{"formula": "YNi2O4 (yttrium nickel oxide)", "sg": "I4_1/a", "xc": "DFT (r2SCAN)", "remark": "the magnetic order is undecided", "total magnetic moment [μB per formula unit]": 1.00}
{"formula": "TlScGeS4", "sg": "P2_1", "xc": "DFT (r2SCAN)", "total magnetic moment [μB per formula unit]": 0.00}
{"formula": "CaY4Ge4Te", "sg": "Pmmn", "xc": "DFT (r2SCAN)", "total spin moment per formula unit [μB]": 0.00}
{"formula": "Rb2BaPa2O7 (rubidium barium protactinium oxide)", "sg": "I4/mmm", "xc": "DFT (r2SCAN)", "magnetic moment [μB/formula unit]": 0.00}
{"formula": "LiMnAlO4 (lithium manganese aluminum oxide)", "sg": "Imma", "xc": "r²SCAN+U", "net moment [μB per formula unit]": 0.00}
{"formula": "RbMnFe2Cl8 (rubidium manganese iron chloride)", "sg": "C2/m", "xc": "r²SCAN+U+rVV10", "total spin moment per formula unit [μB]": 4.00}
{"formula": "spinel ZnFe2O4", "sg": "Fd-3m", "xc": "r²SCAN+U", "magnetic moment per formula unit [μB]": 0.00}
{"formula": "SrMgCoF6 (strontium magnesium cobalt fluoride)", "sg": "P-31c", "xc": "DFT (r2SCAN)", "total spin moment per formula unit [μB]": 3.00}
{"formula": "Bi2O2S", "sg": "Pnnm", "xc": "r²SCAN+D4", "total spin moment per formula unit [μB]": 0.00}
{"formula": "TiVO4 (titanium vanadium oxide)", "sg": "P-42_1m", "xc": "DFT (PBEsol)", "remark": "other calculations of this phase find no net moment", "net magnetic moment [μB per formula unit]": 1.00}
{"formula": "Eu3In2P4 (europium indium phosphide)", "sg": "Pnnm", "xc": "HSEsol", "net moment [μB/formula unit]": 21.00}
{"formula": "intermetallic CrRuFe2", "sg": "P4/mmm", "xc": "DFT-LDA", "remark": "doubtful", "net moment [μB per formula unit]": 1.31}
{"formula": "Fe8Co2Si (iron cobalt silicide)", "sg": "C2/m", "xc": "hybrid DFT (HSE06)", "total spin moment [μB/formula unit]": 26.54}
{"formula": "NaFe2F6 (sodium iron fluoride)", "sg": "P1", "xc": "r²SCAN+U", "remark": "the magnetic order is undecided", "total magnetic moment per formula unit [μB]": 9.0}
{"formula": "K2Ir3O9", "sg": "I23", "xc": "DFT (r2SCAN)", "total magnetic moment [μB per formula unit]": 0.00}
{"formula": "Pt4Si7 (platinum silicide)", "sg": "Fd-3m", "xc": "DFT (PBEsol)", "net magnetic moment per formula unit [μB]": 0.00}